L12 ScPd3 by DFT (r2SCAN) => modulus of rigidity (G) 57.7 GPa, Young modulus 155 GPa, Poisson ratio 0.34, density 9.64 g/cc, bulk modulus −V(∂P/∂V) 159 GPa, universal elastic anisotropy index 1.5
La2Ni2O5 [No. 84] by r2SCAN+U => modulus of rigidity (G) 62.8 GPa, Young modulus 165 GPa, Poisson ratio 0.31, density 6.66 g/cc, bulk modulus −V(∂P/∂V) 145 GPa, universal elastic anisotropy index 0.78
RaGeO3 [No. 166] by DFT (r2SCAN) => modulus of rigidity (G) 73 GPa, Young modulus 182 GPa
CaAu4Ge2 [No. 12] by DFT (r2SCAN) => modulus of rigidity (G) 25 GPa, Young modulus 69 GPa
La2Ag2O2SeS [No. 99] by DFT (r2SCAN) => modulus of rigidity (G) 37.0 GPa, Young modulus 95.7 GPa, Poisson ratio 0.29, density 6.79 g/cc, bulk modulus −V(∂P/∂V) 74.4 GPa, universal elastic anisotropy index 0.37
TiGe7O16 [No. 3] by DFT (r2SCAN) => modulus of rigidity (G) 137 GPa, Young modulus 350 GPa
SrPdAgGe2 [No. 119] by DFT (r2SCAN) => modulus of rigidity (G) 35.2 GPa, Young modulus 92.1 GPa, Poisson ratio 0.31, density 7.22 g/cc, bulk modulus −V(∂P/∂V) 80.4 GPa, universal elastic anisotropy index 0.36
InSn3Sb [C2/m] by DFT (r2SCAN) => modulus of rigidity (G) 23 GPa, Young modulus 59 GPa
BaCoF5 [C2/m] by r2SCAN+U => modulus of rigidity (G) 32.2 GPa, Young modulus 82.2 GPa, Poisson ratio 0.28, density 5.03 g/cc, bulk modulus −V(∂P/∂V) 58.2 GPa, universal elastic anisotropy index 1.9
Cs2V5O13 [No. 107] by DFT (r2SCAN) => modulus of rigidity (G) 17 GPa, Young modulus 39 GPa
MgPd8Te2 [No. 12] by DFT (r2SCAN) => modulus of rigidity (G) 30.6 GPa, Young modulus 83.9 GPa, Poisson ratio 0.37, density 10.1 g/cc, bulk modulus −V(∂P/∂V) 97.6 GPa, universal elastic anisotropy index 1.6
La5PdIn2 [Pbam] by DFT (r2SCAN) => modulus of rigidity (G) 12.7 GPa, Young modulus 34.0 GPa, Poisson ratio 0.34, density 6.69 g/cc, bulk modulus −V(∂P/∂V) 24.8 GPa, universal elastic anisotropy index 7.3
ordered Hg0.125Cd0.875Te [No. 216] by r2SCAN+rVV10 => modulus of rigidity (G) 13.5 GPa, Young modulus 36.7 GPa, Poisson ratio 0.36, density 6.02 g/cc, bulk modulus −V(∂P/∂V) 42.7 GPa, universal elastic anisotropy index 1.0
Mn2Ti3S8 [No. 12] by DFT (r2SCAN) => modulus of rigidity (G) 30.9 GPa, Young modulus 78.7 GPa, Poisson ratio 0.27, density 3.42 g/cc, bulk modulus −V(∂P/∂V) 49.9 GPa, universal elastic anisotropy index 1.7
Ni2Co(PO4)2 [P21] by r2SCAN+U => modulus of rigidity (G) 56.7 GPa, Young modulus 145 GPa, Poisson ratio 0.28, density 4.31 g/cc, bulk modulus −V(∂P/∂V) 105 GPa, universal elastic anisotropy index 0.46
TiSi2O6 [No. 2] by DFT (r2SCAN) => modulus of rigidity (G) 30 GPa, Young modulus 76 GPa
Ca5Au2In [I4/mcm] by DFT (r2SCAN) => modulus of rigidity (G) 17.0 GPa, Young modulus 44.4 GPa, Poisson ratio 0.30, density 5.01 g/cc, bulk modulus −V(∂P/∂V) 37.2 GPa, universal elastic anisotropy index 0.51
Ta2Te3 [C2/m] by r2SCAN+rVV10 => modulus of rigidity (G) 26.0 GPa, Young modulus 64.9 GPa, Poisson ratio 0.25, density 9.34 g/cc, bulk modulus −V(∂P/∂V) 34.8 GPa, universal elastic anisotropy index 5.9
VW4Se10 [No. 160] by r2SCAN+rVV10 => modulus of rigidity (G) 33.6 GPa, Young modulus 82.5 GPa, Poisson ratio 0.23, density 8.45 g/cc, bulk modulus −V(∂P/∂V) 37.3 GPa, universal elastic anisotropy index 5.1
Ca3Si4 [P63/m] by DFT (r2SCAN) => modulus of rigidity (G) 44.2 GPa, Young modulus 107 GPa
BaCoNiP2 [No. 119] by DFT (r2SCAN) => modulus of rigidity (G) 49.6 GPa, Young modulus 124 GPa, Poisson ratio 0.25, density 5.80 g/cc, bulk modulus −V(∂P/∂V) 83.2 GPa, universal elastic anisotropy index 0.44
Ba3MgPtO6 [R-3c] by DFT (r2SCAN) => modulus of rigidity (G) 52.1 GPa, Young modulus 135 GPa, Poisson ratio 0.29, density 7.14 g/cc, bulk modulus −V(∂P/∂V) 109 GPa, universal elastic anisotropy index 0.32
FeV3O8 [No. 2] by r2SCAN+U => modulus of rigidity (G) 63.4 GPa, Young modulus 168 GPa, Poisson ratio 0.33, density 4.05 g/cc, bulk modulus −V(∂P/∂V) 162 GPa, universal elastic anisotropy index 0.28
Nb4SiTe4 [No. 55] by r2SCAN+rVV10 => modulus of rigidity (G) 20 GPa, Young modulus 48 GPa
K4AgCuSiF12 [No. 109] by r2SCAN+U+rVV10 => modulus of rigidity (G) 17 GPa, Young modulus 44 GPa
AgBiCl4 [P2/c] by DFT (r2SCAN) => modulus of rigidity (G) 8 GPa, Young modulus 21 GPa
LaAl2Si2 [P-3m1] by DFT (r2SCAN) => modulus of rigidity (G) 43 GPa, Young modulus 109 GPa
CaBiMn2O6 [Pmn21] by r2SCAN+U => modulus of rigidity (G) 64.2 GPa, Young modulus 172 GPa, Poisson ratio 0.34, density 6.76 g/cc, bulk modulus −V(∂P/∂V) 174 GPa
BaAg2BiAs [P4/nmm] by r2SCAN+rVV10 => modulus of rigidity (G) 25.7 GPa, Young modulus 67.4 GPa, Poisson ratio 0.31, density 8.21 g/cc, bulk modulus −V(∂P/∂V) 60.1 GPa, universal elastic anisotropy index 0.11
GdFePd6 [No. 225] by DFT (r2SCAN) => modulus of rigidity (G) 57 GPa, Young modulus 152 GPa
ordered LaSn0.5Ge0.5 [No. 11] by DFT (r2SCAN) => modulus of rigidity (G) 37.7 GPa, Young modulus 94.4 GPa, Poisson ratio 0.25, density 6.56 g/cc, bulk modulus −V(∂P/∂V) 63.0 GPa, universal elastic anisotropy index 0.87
Cu4PbP10 [No. 160] by DFT (r2SCAN) => modulus of rigidity (G) 54.6 GPa, Young modulus 133 GPa, Poisson ratio 0.22, density 4.60 g/cc, bulk modulus −V(∂P/∂V) 78.2 GPa, universal elastic anisotropy index 0.63